Simulation summary

KScSeS (P3m1, no. 156) | r2SCAN+rVV10 | net magnetic moment: 0.00 μB/formula unit
SrGdCuSe$_{3}$ (Pnma, no. 62) | r2SCAN+rVV10 | magnetic moment per formula unit: 0.00 μB
CuGaSiSe$_{4}$ (I$\bar{4}$, no. 82) | HSE06 | net moment m per formula unit: 0.00 μ_B
Na2Ge2O5 (P21/c) | r2SCAN | net moment per formula unit: 0.00 μB
Zr$_{2}$Pt$_{3}$Zn (R$\bar{3}$m, no. 166) | r2SCAN | net magnetic moment: 1.10 μB per formula unit
Li2CO3 (Cmc21) | r2SCAN0 | total spin moment: 0.00 μB per formula unit
Pb$_{2}$BiMgTiNbO$_{9}$ (P3c1, no. 158) | HSE06 | magnetic moment: 0.00 μB per formula unit
Sn$_{2}$As$_{2}$S$_{5}$ (P$\bar{3}$m1, no. 164) | r2SCAN | total magnetic moment: 0.00 μB/formula unit
La$_{5}$Ge$_{2}$Bi$_{2}$ (Cmce, no. 64) | r2SCAN+rVV10 (remark: the magnetic order is undecided) | total magnetic moment: 0.7 μB/formula unit
Ca$_{5}$B$_{2}$N$_{4}$(N$_{3}$)$_{3}$ (R$\bar{3}$m, no. 166) | PBE | net magnetic moment: 0.00 μB per formula unit
chalcopyrite silver indium telluride | r2SCAN | total spin moment per formula unit: 0.00 μB
CaY$_{2}$Ni$_{9}$ (R3m, no. 160) | r2SCAN | magnetic moment: 2.19 μB/formula unit
BiSb$_{2}$AsO$_{6}$ (P$\bar{1}$, no. 2) | r2SCAN | magnetic moment: 0.00 μB per formula unit
CdCo2Br6 (C2/m) | r2SCAN+U+rVV10 | magnetic moment: 0.00 μB/formula unit
La$_{2}$FeAlO$_{6}$ (P4/mmm, no. 123) | LDA (remark: doubtful; another spin order may be lower) | total magnetic moment per formula unit: 2.33 μB
MnZnSe$_{2}$ (Cm, no. 8) | LDA | net magnetic moment: 0.00 μB per formula unit
HfFeB$_{3}$ (Cmcm, no. 63) | r2SCAN | net magnetic moment: 0.00 μB per formula unit
CuCo2O4 (P2/m) | r2SCAN | total spin moment: 1.00 μB per formula unit
Gd$_{2}$Cu$_{2}$O$_{2}$TeS (P4mm, no. 99) | r2SCAN | total magnetic moment: 0.00 μB per formula unit
Zr4Co2In3Sn2 (P2/m) | r2SCAN | magnetic moment per formula unit: 0.00 μB
AgVF$_{8}$ (P$\bar{1}$, no. 2) | r2SCAN+U | magnetic moment: 0.00 μB/formula unit
K6InP2 (I4/mcm) | r2SCAN+rVV10 | total magnetic moment: 0.00 μB per formula unit
Gd$_{3}$CuO$_{6}$ (Cmc2$_{1}$, no. 36) | r2SCAN (remark: the magnetic order is undecided) | total magnetic moment per formula unit: 19.0 μB
Ca3HfO5 (P-1) | r2SCAN | net moment m per formula unit: 0.00 μ_B